First-principles data

| compound | space group | functional | result |
|---|---|---|---|
| CrIn$_{2}$S$_{6}$Zr$_{2}$ | C2/m | r2SCAN shifted to the HSE06 gap | refractive index at long wavelengths 3.35; electronic permittivity 11.2; refractive index at 589 nm 3.06; birefringence at long wavelengths 0.472; birefringence at 589 nm 0.689; onset of direct absorption at 1 per μm 1.02 eV |
| As$_{3}$GeTe$_{4}$Y$_{8}$ | R$\bar{3}$m | r2SCAN+rVV10 | resistivity times mean free path along worst axis 34.2 ×10⁻¹⁶ Ω m² |